DFT results

Q: What does r²SCAN give for Ga3Zn4AuLa2 (space group P-4m2, No. 115)?
A: The elastic constant (C11) is 146 GPa, the elastic constant (C12) is 33.4 GPa, the elastic constant (C13) is 67.3 GPa, the elastic constant (C33) is 126 GPa, the elastic constant (C44) is 48.2 GPa and the elastic constant (C66) is 38.9 GPa.

Task: estimate the r2SCAN+rVV10 result for RhSF (space group P3m1, No. 156).
Answer: elastic constant (C11) 195 GPa, elastic constant (C12) 58.1 GPa, elastic constant (C13) 29.0 GPa, elastic constant (C33) 45.2 GPa, elastic constant (C44) 20.6 GPa and elastic constant (C14) -13.2 GPa

Task: estimate the r2SCAN+rVV10 result for C6H4N6O8Pb3 (space group C2/c, No. 15).
Answer: elastic constant (C46) -3.3 GPa

Task: estimate the r²SCAN result for YSc2AlS6 (space group R3).
Answer: elastic constant (C11) 137 GPa, elastic constant (C12) 69.4 GPa, elastic constant (C13) 61.4 GPa, elastic constant (C33) 132 GPa, elastic constant (C44) 43.8 GPa and elastic constant (C14) -3.3 GPa